Calculated properties

In the lab, unstrained Cu (Fm-3m) shows a resistivity of 1.67 μΩ cm (pure copper), a resistivity of 1.72 μΩ cm (bulk) and an electron–phonon coupling constant of 0.08 (femtosecond pump-probe reflectivity). We ran DFT (r2SCAN) on Cu (space group Fm-3m) (-1.6% biaxial strain in the (001) plane) and found that its resistivity from phonons at 300 K (in the basal plane) is 1.665 μΩ cm, its resistivity from phonons at 300 K (along c) is 1.655 μΩ cm, its electron-phonon coupling constant λ is 0.123 and its electrons' mean free path at 300 K is 40.67 nm.